DFT results

[r²SCAN] Pt2Co3Si10 (space group R-3m): cell volume (hexagonal axes) = 621.5 Å³, number of formula units Z = 3
[r²SCAN] Ba1 Ca1 S3 Zn1 (space group Cmcm, #63): cell volume = 591.0 Å³, number of formula units Z = 4
[HSE06] Ge1 La1 O6 Sb1 (space group P312, #149): cell volume (9 atoms) = 118.7 Å³, volume per atom = 13.19 Å³
[PET-OMat-S (machine-learned potential)] Cu4 Ni5 Ru1 (space group P4/mmm, #123): cell volume (10 atoms) = 114.6 Å³, volume per atom = 11.46 Å³
[PBE] Ge2 Ir1 Ni1 (space group Pmn2_1, #31): cell volume = 120.2 Å³, number of atoms in the cell = 8, volume per atom = 15.02 Å³
[PET-OMat-S (machine-learned potential)] Pb3 S1 Se2 Sn1 Te1 (space group Fmmm, #69): cell volume = 1925 Å³, number of atoms in the cell = 64, volume per atom = 30.08 Å³
[r2SCAN+rVV10] Ag6 S5 Tl4 (space group P31m, #157): cell volume (15 atoms) = 367.0 Å³
[PBEsol] La2 O4 Pb1 (space group Cmcm, #63): cell volume (28 atoms) = 489.0 Å³
[HSE06] C4 Cr3 Li2 O18 Sc3 (space group P-1, #2): cell volume = 313.2 Å³, number of formula units Z = 1
[GFN1-xTB (tight binding)] InGa2AlP4 (space group Pm): cell volume = 183.2 Å³, number of atoms in the cell = 8
[r²SCAN] K4 Ni1 O4 (space group C2/m, #12): cell volume (18 atoms) = 315.4 Å³, volume per atom = 17.52 Å³
[HSE12s] Al6 Ga2 Rh1 (space group P-62m, #189): cell volume (9 atoms) = 147.0 Å³